Calculated properties

crystal	symmetry	method	result	observed
C<sub>11</sub>H<sub>14</sub>BrNO<sub>3</sub>S	P-1, triclinic	r2SCAN+rVV10 shifted to the HSE06 gap	refractive index at long wavelengths 1.71; electronic permittivity 2.92; refractive index at 589 nm 1.74; birefringence at long wavelengths 0.208; birefringence at 589 nm 0.238; Abbe number 31	-
Pb<sub>7</sub>SnTe<sub>8</sub>	Fm-3m, cubic	r2SCAN+rVV10 shifted to the HSE06 gap	refractive index at long wavelengths 4.89; electronic permittivity 23.9; refractive index at 589 nm 7.64; onset of direct absorption at 1 per μm 1.11 eV; calculated onset above band gap 0.38 eV; onset of direct absorption at 10 per μm 1.54 eV	-
K<sub>2</sub>Pb<sub>2</sub>TeS<sub>2</sub>	C2/m, monoclinic	r2SCAN+rVV10 shifted to the HSE06 gap	refractive index at long wavelengths 2.56; electronic permittivity 6.54; refractive index at 589 nm 3.35; birefringence at long wavelengths 0.790; birefringence at 589 nm 2.152; onset of direct absorption at 1 per μm 1.91 eV	-
Lu2ZnO4	Fd-3m	r2SCAN shifted to the HSE06 gap	refractive index at long wavelengths 1.93; electronic permittivity 3.74; refractive index at 589 nm 1.97; Abbe number 39; onset of direct absorption at 1 per μm 4.21 eV; calculated onset above band gap 0.02 eV	-
difluorochloronium tetrafluoroborate ((ClF<sub>2</sub>)(BF<sub>4</sub>))	P2<sub>1</sub>/c, monoclinic	r2SCAN+rVV10 shifted to the HSE06 gap	refractive index at long wavelengths 1.50; electronic permittivity 2.26; refractive index at 589 nm 1.52; birefringence at long wavelengths 0.179; birefringence at 589 nm 0.191; Abbe number 47	-
PbHgNpCl<sub>6</sub>	P-31c, trigonal	r2SCAN+rVV10 shifted to the HSE06 gap	refractive index at long wavelengths 2.00; electronic permittivity 3.98; refractive index at 589 nm 1.86; birefringence at long wavelengths 0.037; birefringence at 589 nm 0.072; onset of direct absorption at 1 per μm 1.45 eV	-
antimony monohydride (SbH)	C2/m, monoclinic	r2SCAN shifted to the HSE06 gap with spin–orbit coupling	refractive index at long wavelengths 2.80; electronic permittivity 7.84; refractive index at 589 nm 3.58; birefringence at long wavelengths 0.805; birefringence at 589 nm 1.623; onset of direct absorption at 1 per μm 2.02 eV	-
C<sub>16</sub>H<sub>12</sub>F<sub>3</sub>NO<sub>3</sub>	P-1, triclinic	r2SCAN+rVV10 shifted to the HSE06 gap	refractive index at long wavelengths 1.89; electronic permittivity 3.57; refractive index at 589 nm 2.08; birefringence at long wavelengths 0.746; birefringence at 589 nm 1.110; onset of direct absorption at 1 per μm 3.02 eV	-
Pb(HF)<sub>2</sub>(AsF<sub>6</sub>)<sub>2</sub>	P-1, triclinic	r2SCAN+rVV10 shifted to the HSE06 gap	refractive index at long wavelengths 1.46; electronic permittivity 2.13; refractive index at 589 nm 1.47; birefringence at long wavelengths 0.028; birefringence at 589 nm 0.029; Abbe number 69	-
AgHgRhF<sub>6</sub>	P-31c, trigonal	r2SCAN shifted to the HSE06 gap	refractive index at long wavelengths 1.83; electronic permittivity 3.36; refractive index at 589 nm 1.91; birefringence at long wavelengths 0.146; birefringence at 589 nm 0.185; onset of direct absorption at 1 per μm 2.96 eV	-
(NH<sub>4</sub>)<sub>4</sub>HgBr<sub>6</sub>	P4/mnc, tetragonal	r2SCAN+rVV10 shifted to the HSE06 gap	refractive index at long wavelengths 1.83; electronic permittivity 3.35; refractive index at 589 nm 1.88; birefringence at long wavelengths 0.098; birefringence at 589 nm 0.112; Abbe number 21	-
Cs<sub>2</sub>NpS<sub>2</sub>Cl<sub>2</sub>	I4/mmm, tetragonal	r2SCAN+rVV10 shifted to the HSE06 gap	refractive index at long wavelengths 2.06; electronic permittivity 4.25; refractive index at 589 nm 2.05; birefringence at long wavelengths 0.334; birefringence at 589 nm 0.313; onset of direct absorption at 1 per μm 1.75 eV	-
K2NbF7	P21/c	r2SCAN shifted to the HSE06 gap	refractive index at long wavelengths 1.50; electronic permittivity 2.25; refractive index at 589 nm 1.51; birefringence at long wavelengths 0.007; birefringence at 589 nm 0.008; Abbe number 65	refractive index 1.44 (at 589 nm, middle principal value)
CsNiFeF<sub>6</sub>	Imma, orthorhombic	r2SCAN+U shifted to the HSE06 gap	refractive index at long wavelengths 1.54; electronic permittivity 2.38; refractive index at 589 nm 1.56; birefringence at long wavelengths 0.029; birefringence at 589 nm 0.034; Abbe number 38	-
LiFe<sub>2</sub>F<sub>6</sub>	P4<sub>2</sub>/mnm, tetragonal	r2SCAN+U shifted to the HSE06 gap	refractive index at long wavelengths 2.29; electronic permittivity 5.26; refractive index at 589 nm 1.33; birefringence at long wavelengths 1.769; birefringence at 589 nm 0.947; onset of direct absorption at 1 per μm 0.90 eV	-
LiInSn<sub>2</sub>Br<sub>6</sub>	R3, rhombohedral	r2SCAN+rVV10 shifted to the HSE06 gap	refractive index at long wavelengths 2.27; electronic permittivity 5.16; refractive index at 589 nm 2.48; birefringence at long wavelengths 0.024; birefringence at 589 nm 0.060; onset of direct absorption at 1 per μm 2.47 eV	-
BaZnNiF<sub>7</sub>	P2<sub>1</sub>/c, monoclinic	r2SCAN+U shifted to the HSE06 gap	refractive index at long wavelengths 1.65; electronic permittivity 2.72; refractive index at 589 nm 1.70; birefringence at long wavelengths 0.113; birefringence at 589 nm 0.156; Abbe number 13	-
Cs<sub>4</sub>Th<sub>2</sub>(P<sub>2</sub>S<sub>6</sub>)<sub>3</sub>	P-1, triclinic	r2SCAN+rVV10 shifted to the HSE06 gap	refractive index at long wavelengths 2.23; electronic permittivity 4.98; refractive index at 589 nm 2.33; birefringence at long wavelengths 0.152; birefringence at 589 nm 0.175; Abbe number 16	-
SrCaTe<sub>2</sub>	P4/mmm, tetragonal	r2SCAN shifted to the HSE06 gap with spin–orbit coupling	refractive index at long wavelengths 2.38; electronic permittivity 5.67; refractive index at 589 nm 2.57; birefringence at long wavelengths 0.001; birefringence at 589 nm 0.001; onset of direct absorption at 1 per μm 2.97 eV	-
AcCdCr2O8	I-4m2	r2SCAN+U shifted to the HSE06 gap	refractive index at long wavelengths 2.20; electronic permittivity 4.85; refractive index at 589 nm 2.38; birefringence at long wavelengths 0.305; birefringence at 589 nm 1.792; onset of direct absorption at 1 per μm 1.87 eV	-
HfNAt	Pmmn, orthorhombic	r2SCAN shifted to the HSE06 gap with spin–orbit coupling	refractive index at long wavelengths 2.55; electronic permittivity 6.52; refractive index at 589 nm 2.75; birefringence at long wavelengths 0.387; birefringence at 589 nm 0.569; onset of direct absorption at 1 per μm 2.70 eV	-
NaSrAlF<sub>6</sub>	Pna2<sub>1</sub>, orthorhombic	r2SCAN shifted to the HSE06 gap	refractive index at long wavelengths 1.40; electronic permittivity 1.97; refractive index at 589 nm 1.41; birefringence at long wavelengths 0.006; birefringence at 589 nm 0.006; Abbe number 130	-
Sm2Ta2O7Cl2	C2/m	r2SCAN shifted to the HSE06 gap	refractive index at long wavelengths 2.07; electronic permittivity 4.29; refractive index at 589 nm 2.11; birefringence at long wavelengths 0.026; birefringence at 589 nm 0.033; Abbe number 36	-
C<sub>7</sub>H<sub>5</sub>Cl<sub>2</sub>NO	Cc, monoclinic	r2SCAN+rVV10 shifted to the HSE06 gap	refractive index at long wavelengths 1.80; electronic permittivity 3.23; refractive index at 589 nm 1.85; birefringence at long wavelengths 0.447; birefringence at 589 nm 0.495; Abbe number 21	-
RbPbLaCl6	P-31c	r2SCAN+rVV10 shifted to the HSE06 gap	refractive index at long wavelengths 1.71; electronic permittivity 2.93; refractive index at 589 nm 1.74; birefringence at long wavelengths 0.044; birefringence at 589 nm 0.048; Abbe number 34	-
K<sub>4</sub>Cd<sub>2</sub>PbSn	Amm2, orthorhombic	r2SCAN shifted to the HSE06 gap with spin–orbit coupling	refractive index at long wavelengths 3.62; electronic permittivity 13.1; refractive index at 589 nm 3.69; birefringence at long wavelengths 0.853; birefringence at 589 nm 1.923; onset of direct absorption at 1 per μm 0.55 eV	-
RbNaPuS<sub>3</sub>	P2<sub>1</sub>/m, monoclinic	r2SCAN+rVV10 shifted to the HSE06 gap	refractive index at long wavelengths 2.32; electronic permittivity 5.36; refractive index at 589 nm 2.59; birefringence at long wavelengths 0.336; birefringence at 589 nm 0.659; onset of direct absorption at 1 per μm 1.66 eV	-
C<sub>7</sub>H<sub>11</sub>NO<sub>8</sub>Sr	P-1, triclinic	r2SCAN+rVV10 shifted to the HSE06 gap	refractive index at long wavelengths 1.69; electronic permittivity 2.85; refractive index at 589 nm 1.72; birefringence at long wavelengths 0.295; birefringence at 589 nm 0.325; Abbe number 30	-
Ca2Zn(PO4)2·2H2O	P-1	r2SCAN shifted to the HSE06 gap	refractive index at long wavelengths 1.66; electronic permittivity 2.76; refractive index at 589 nm 1.67; birefringence at long wavelengths 0.028; birefringence at 589 nm 0.029; Abbe number 78	-
CaPrO(BO<sub>3</sub>)	Pnma, orthorhombic	r2SCAN shifted to the HSE06 gap	refractive index at long wavelengths 1.76; electronic permittivity 3.10; refractive index at 589 nm 1.78; birefringence at long wavelengths 0.022; birefringence at 589 nm 0.024; Abbe number 51	-
ZnTcF<sub>6</sub>	P-31c, trigonal	r2SCAN shifted to the HSE06 gap	refractive index at long wavelengths 1.63; electronic permittivity 2.65; refractive index at 589 nm 1.65; birefringence at long wavelengths 0.019; birefringence at 589 nm 0.020; Abbe number 47	-
Ag<sub>2</sub>AlAsS<sub>4</sub>	P1, triclinic	r2SCAN shifted to the HSE06 gap	refractive index at long wavelengths 2.55; electronic permittivity 6.51; refractive index at 589 nm 2.79; birefringence at long wavelengths 0.139; birefringence at 589 nm 0.197; onset of direct absorption at 1 per μm 2.78 eV	-